Simulation summary

1. triclinic Pd2Ni13 (space group No. 2): HSE06 magnetic moment 0.79 μB/atom
2. monoclinic Nb2FeRuAs2 (space group No. 6): r²SCAN magnetic moment 0.00 μB/atom